When cubic Sr4Te3O [Pm-3m] is calculated with PBE, the volume is 34.4 A^3/atom.
When triclinic lithium manganese rhenium oxide LiMnRe3O12 [P1] is calculated with r2SCAN+U, the maximum on-site magnetic moment is 4.20 μB, the saturation magnetic polarisation Js is 0.00 T and the energy gain of the FM state over the most stable alternative spin configuration is -4 meV per magnetic atom.